Computed values

When MgLu2SnO6 (space group R-3) is calculated with DFT-LDA, the static dielectric constant is 12.3. When orthorhombic Ca2SnO4 (dicalcium stannate) (space group Pbam, orthorhombic) is calculated with r2SCANh, the static dielectric constant is 11.3. When KLiPdF6 (space group P312) is calculated with GGA-PBEsol, the static dielectric constant is 5.0. We ran r2SCAN and r2SCAN+rVV10 on monoclinic SbAs3Se6 (space group P2_1/m, monoclinic) and found that its static dielectric constant is 70.3. We ran r²SCAN on monoclinic Bi3In5S12 (space group C2/m, monoclinic) and found that its static dielectric constant is 43.1. We ran GGA-PBEsol on tetragonal RbNaPo (space group P4/nmm, tetragonal) (remark: doubtful) and found that its static dielectric constant is 9.3. We ran r²SCAN on corundum-type indium sesquioxide ((11-20) biaxial strain, ε_∥ = +1.5%, ε_⊥ = 0) and found that its static dielectric constant is 13.0. When tetragonal TlGaTe2 (thallium gallium ditelluride) (space group I4/mcm, tetragonal) is calculated with r2SCAN and r2SCAN+rVV10, the static dielectric constant is 31.5.